Calculated properties

r2SCAN+rVV10 shifted to the HSE06 gap run on Tl2ZnGeS4 (I-42m) finished: calculated onset above band gap = 1.21 eV, onset of direct absorption at 10 per μm = 2.77 eV, direct absorption at 589 nm = 0.12 per μm, efficiency of an ideal solar cell 0.5 μm thick by direct absorption = 7.5 %
DFT-HSE06 run on In3PTe3 (Pmn21) finished: calculated least direct gap = 0.58 eV, calculated band gap with spin-orbit coupling = 0.52 eV, calculated least direct gap with spin-orbit coupling = 0.52 eV
DFT-r2SCAN run on ZrTi2Ni4As4 (Pm) finished: shear modulus = 73.2 GPa, Young's modulus = 189 GPa, Poisson ratio = 0.29, density = 7.25 g/cm³, hydrostatic bulk modulus = 147 GPa, universal anisotropy index = 0.08
DFT-r2SCAN run on amorphous SnO2, interstitial Mg, mean over sites (remark: the same calculation in HSE06 failed its lab check; a learned potential made the glass; only 2 of 6 sites gave a value) finished: transition level above valence band (+2/+1) = 1.65 eV, transition level above valence band (+1/0) = 1.53 eV
r2SCAN+rVV10 run on MnVTe4 (P2/m) finished: states at Fermi level with spin-orbit coupling = 0.38 per eV per atom
r2SCAN+rVV10 run on CrGeSe4 (C2/m) finished: states at the Fermi level per eV per atom of its element (Cr 3d) = 0.33, states at the Fermi level per eV per atom of its element (Ge 4s) = 0.008, states at the Fermi level per eV per atom of its element (Ge 4p) = 0.055, states at the Fermi level per eV per atom of its element (Se 4p) = 0.53
r2SCAN+rVV10 run on P63mc CdBr2(0001) [4H polytype] on Fm-3m ThO2(111) finished: work of separation = 0.37 J/m², shortest distance across = 3.48 Å, interface dipole = -0.42 eV
r2SCAN+rVV10 with HSE06 band edges run on Ta4N5(100) contact on InGaSb2(001) [zincblende (100)] (remark: this method failed a lab check: a barrier's change between two metals on one substrate) finished: electron barrier = -0.04 eV, hole barrier = 0.15 eV
PET-OMAD-S (machine-learned potential) run on TiRh2 (Cmmm), (001) in-plane biaxial strain of +1%, no out-of-plane cell relaxation finished: energy relative to the unstrained cell = 4.105 meV/atom, mean in-plane stress, positive in tension = 4.598 GPa
r2SCAN+rVV10 run on Mo5Si3(110) on top of Cu3Al(100) finished: work of separation = 3.49 J/m², shortest distance across = 2.37 Å, contact potential = -0.47 eV
DFT-r2SCAN run on YTa(PO4)2(SO4) (Cc) (remark: signs depend on the cell's orientation) finished: electrons' part of the Pockels coefficient (r11) = -0.61 pm/V, electrons' part of the Pockels coefficient (r33) = 0.76 pm/V, electrons' part of the Pockels coefficient (r21) = 0.63 pm/V, electrons' part of the Pockels coefficient (r23) = -0.12 pm/V, electrons' part of the Pockels coefficient (r42) = -0.13 pm/V, electrons' part of the Pockels coefficient (r13) = -0.69 pm/V
rVV10 run on TaPd (P4/nmm), (100)-oriented surface, 9.8 Å thick finished: density of states within about 0.2 eV of the Fermi level = 0.974 states/eV per atom